[r2SCAN+D3(BJ)-ATM] AlCu8 (I4/mmm, no. 139): volume of the conventional unit cell = 208.6 Å³, number of atoms in the cell = 18
[HSE] ZnTi2Ge (I4/mmm, no. 139): volume of the conventional unit cell = 121.5 Å³, number of atoms in the cell = 8
[rMS-RPBEl] Sn2Ta2La (I4/mmm, no. 139): volume of the conventional unit cell = 237.3 Å³, number of formula units Z = 2, volume per atom = 23.73 Å³
[HSE] RuTi2 (P-3m1, no. 164): volume of the conventional unit cell (Z = 2) = 90.68 Å³
[MACE-MPA-0+D3(BJ) (machine-learned potential)] HfSiO4 (F-43m, no. 216): volume of the conventional unit cell (Z = 4) = 558.2 Å³, volume per atom = 23.26 Å³
[r²SCAN] Ca14NaB5N15 (P4, no. 75): volume of the conventional unit cell = 506.1 Å³, number of atoms in the cell = 35, volume per atom = 14.46 Å³
[MACE-MPA-0 (machine-learned potential)] Ni7Mg (Fm-3m): volume of the conventional unit cell (Z = 4) = 365.4 Å³, volume per atom = 11.42 Å³
[r²SCAN] GeSiO4 (Fmmm): volume of the conventional unit cell = 926.0 Å³, number of formula units Z = 8
[r²SCAN] TlPuSbO6 (Cm): volume of the conventional unit cell (Z = 4) = 624.2 Å³
[r²SCAN] HgNaCsF6 (P3m1, no. 156) (remark: doubtful: two programs disagree under PBEsol): volume of the conventional unit cell = 171.2 Å³, number of formula units Z = 1, volume per atom = 19.02 Å³
[HSE] MgCrF6 (R-3): volume of the conventional unit cell (hexagonal axes) = 310.2 Å³, number of atoms in the cell = 24, volume per atom = 12.93 Å³
[r²SCAN] In2B3P4As (R3m): volume of the conventional unit cell (hexagonal axes, Z = 3) = 497.9 Å³